First-principles data

Calculations on Se (P3121) with PET-OMat-S+D3(BJ) (machine-learned potential) yield a unit cell volume of 75.85 Å³, a number of atoms in the cell of 3 and a volume per atom of 25.28 Å³. Calculations on orthorhombic Ca2NiPtP2 (Pmc2_1, orthorhombic) with r2SCAN meta-GGA yield a volume of the conventional unit cell (12 atoms) of 224.2 Å³. With r2SCAN+U, we obtain for triclinic MgMnSiO5 (P-1, triclinic) a cell volume of 157.9 Å³, a number of atoms in the cell of 16 and a volume per atom of 9.870 Å³. Calculations on tetragonal K2NaLuF6 (I4/m, tetragonal) with HISS+SOC yield a volume of the conventional unit cell of 325.9 Å³ and a number of formula units Z of 2. Calculations on hexagonal TaB4 (P6_3/mmc, hexagonal) with DFT-LDA yield a cell volume V (10 atoms) of 84.23 Å³ and a volume per atom of 8.423 Å³. Calculations on antifluorite K2Se (Fm-3m, cubic) with PET-OMAD-S (machine-learned potential) yield a unit-cell volume (12 atoms) of 441.1 Å³. With r2SCAN meta-GGA, we obtain for L21 Ru2NbGa a cell volume V of 233.4 Å³, a number of formula units Z of 4 and a volume per atom of 14.59 Å³. Calculations on FePd5 (Cmmm) with r2SCAN meta-GGA yield a unit cell volume (12 atoms) of 174.8 Å³. With r2SCAN+rVV10, we obtain for SrMgSi2S6 (I4/mcm) a cell volume V of 944.0 Å³ and a number of atoms in the cell of 40. Calculations on tetragonal Na5CuO2S (P4/mmm, tetragonal) with r2SCAN+rVV10 yield a conventional cell volume (Z = 1) of 163.3 Å³ and a volume per atom of 18.15 Å³. With r2SCAN meta-GGA, we obtain for monoclinic Hf2CoAu (P2_1/m, monoclinic) a cell volume (8 atoms) of 142.3 Å³ and a volume per atom of 17.79 Å³. Calculations on rhombohedral YZr3Rh4 (R-3m, rhombohedral) with r2SCAN meta-GGA yield a unit-cell volume (hexagonal axes) of 452.9 Å³ and a number of formula units Z of 3. With optPBE-vdW, we obtain for Pd5Si2 (C2/c) a unit cell volume of 426.3 Å³ and a number of atoms in the cell of 28. Calculations on monoclinic VSbO5 (C2/c, monoclinic) with r2SCAN+U yield a unit cell volume (28 atoms) of 386.1 Å³ and a volume per atom of 13.79 Å³. Calculations on rock-salt SnAs with DFT-LDA yield a volume of the conventional unit cell of 181.9 Å³ and a number of atoms in the cell of 8. With SG4, we obtain for monoclinic V9Ir (C2/m, monoclinic) a unit cell volume of 260.4 Å³ and a number of atoms in the cell of 20. With SevenNet-0 (machine-learned potential), we obtain for tetragonal HfSnSi2O8 (I-4m2, tetragonal) a conventional cell volume (Z = 2) of 265.5 Å³. Calculations on Sb6S2Te7 (C2/m) with rev-vdW-DF2 yield a unit-cell volume (Z = 2) of 931.2 Å³. Calculations on rhombohedral NbBGe2 (R3m, rhombohedral) with PET-MAD-S 1.6 (machine-learned potential) yield a unit-cell volume (hexagonal axes) of 184.6 Å³ and a number of formula units Z of 3. With r2SCAN+rVV10, we obtain for tetragonal NaLiTl2Se4 (I-4, tetragonal) a volume of the conventional unit cell of 467.5 Å³ and a number of atoms in the cell of 16. Calculations on KLaGeF6 (P3) with HSE06 hybrid DFT yield a volume of the conventional unit cell of 143.9 Å³, a number of atoms in the cell of 9 and a volume per atom of 15.99 Å³. Calculations on rhombohedral Hf2Si3C5 (R3m, rhombohedral) with DFT (PBE) yield a cell volume V (hexagonal axes) of 381.2 Å³ and a number of formula units Z of 3. Calculations on monoclinic MgHg2STeSe (Cm, monoclinic) with r2SCAN-L yield a cell volume V (24 atoms) of 701.5 Å³. With HSE06 hybrid DFT, we obtain for orthorhombic BaFe2O4 (Cmc2_1, orthorhombic) a unit-cell volume (56 atoms) of 873.0 Å³ and a volume per atom of 15.59 Å³. Calculations on trigonal Ta2V3CN4 (P3m1, trigonal) with HSE06 hybrid DFT yield a unit-cell volume (10 atoms) of 94.57 Å³. With PBE+U, we obtain for Gd3SnGe4 (P-62c) a volume of the unit cell of 377.1 Å³, a number of formula units Z of 2 and a volume per atom of 23.57 Å³. With r2SCAN meta-GGA, we obtain for monoclinic Li3Mg(CO3)(PO4) (P2_1, monoclinic) a unit cell volume of 262.1 Å³ and a number of formula units Z of 2. With r2SCAN meta-GGA, we obtain for tetragonal Cd2UF7 (I4/mmm, tetragonal) a unit cell volume of 253.0 Å³, a number of atoms in the cell of 20 and a volume per atom of 12.65 Å³. Calculations on monoclinic Hg2ZnTe3 (Cc, monoclinic) with r2SCAN meta-GGA yield a unit cell volume of 789.8 Å³, a number of formula units Z of 4 and a volume per atom of 32.91 Å³. With r2SCAN meta-GGA, we obtain for tetragonal SnGe2S3 (P4/mmm, tetragonal) a unit cell volume (Z = 2) of 256.6 Å³ and a volume per atom of 21.38 Å³. Calculations on tetragonal YNbSi (P4/nmm, tetragonal) with r2SCAN meta-GGA yield a unit cell volume of 125.2 Å³ and a number of formula units Z of 2. Calculations on W4CuGa (I422) with r2SCAN meta-GGA yield a cell volume V (Z = 2) of 177.8 Å³.